| Formula | Symmetry | Method | Result |
|---|---|---|---|
| PtAl35N36 | P3m1, no. 156 | DFT-r2SCAN | volume of the unit cell (72 atoms) 756.7 Å³; volume per atom 10.51 Å³ |
| PtCu2Al | Fm-3m | DFT-r2SCAN | conventional cell volume (16 atoms) 209.3 Å³ |
| ScSi | Pnma | DFT-r2SCAN | unit cell volume (Z = 4) 144.5 Å³ |
| CuF3 | R-3c | DFT-r2SCAN | unit cell volume (hexagonal axes, Z = 6) 265.4 Å³ |
| TiCr3B4 | Cm, no. 8 | DFT-r2SCAN | volume of the conventional unit cell 140.2 Å³; number of atoms in the cell 16 |
| nickel germanide (NiGe) | P6/mmm, no. 191 | PET-OMat-S (machine-learned potential) | unit cell volume 86.13 Å³; number of formula units Z 3; volume per atom 14.35 Å³ |
| Ca2ZrPt7P3 | I-4m2 | r2SCAN+SOC | volume of the conventional unit cell 447.4 Å³; number of atoms in the cell 26 |
| TaVCo2Sb2 | P-4m2, no. 115 | MACE-MPA-0 (machine-learned potential) | unit-cell volume 102.3 Å³; number of atoms in the cell 6 |
| LaPtGe | I41md, no. 109 | DFT-PBE | unit cell volume 280.0 Å³; number of formula units Z 4 |
| CoIr | P4/mmm, no. 123 | DFT-PBE | cell volume V (Z = 1) 25.23 Å³ |
| YGe3 | I4/mmm, no. 139 | HISS | volume of the unit cell 631.6 Å³; number of formula units Z 8 |
| Ba2Al2P2N | I4/mmm, no. 139 | DFT-r2SCAN | unit cell volume (14 atoms) 350.3 Å³ |